r2SCAN+D3(BJ) predicts that SbSF (space group Pnma) has a conventional cell volume (12 atoms) of 224.8 Å³.
WC gives ZrSiC2 (space group R3m) a conventional cell volume (hexagonal axes, Z = 6) of 320.2 Å³.
AM05 gives ZnNi2AuN (zinc nickel gold nitride) (space group P4/mmm) a conventional cell volume (Z = 1) of 56.66 Å³ and a volume per atom of 11.33 Å³.
PBEsol predicts that Ca2SeF2 (space group P-3m1) has a conventional cell volume of 90.37 Å³ and a number of atoms in the cell of 5.
r2SCAN gives Ca3Ga2Ge4 (calcium gallium germanide) (space group C2/m) a conventional cell volume of 399.4 Å³ and a number of atoms in the cell of 18.
LDA predicts that MgZr3N (magnesium zirconium nitride) (space group Pmmm) has a conventional cell volume of 91.06 Å³ and a number of formula units Z of 1.
PBEsol predicts that ScLaInSn (space group F-43m) has a conventional cell volume of 412.8 Å³ and a number of atoms in the cell of 16.
r2SCAN gives pyrite-type OsTe2 a conventional cell volume (Z = 4) of 266.8 Å³ and a volume per atom of 22.23 Å³.
LDA+U gives LiLa2FeO6 (lithium lanthanum iron oxide) (space group R-3) (remark: not the ground state) a conventional cell volume (hexagonal axes, Z = 3) of 319.0 Å³.
PET-OMat-S (machine-learned potential) predicts that HfRuGa5 (space group P4/mmm) has a conventional cell volume (Z = 1) of 120.3 Å³.
HSE12s predicts that Zr3Ru2Ir (space group P4/mmm) has a conventional cell volume (Z = 1) of 103.5 Å³ and a volume per atom of 17.26 Å³.
PBE predicts that CsNaSe (space group P4/nmm) has a conventional cell volume (Z = 2) of 208.0 Å³.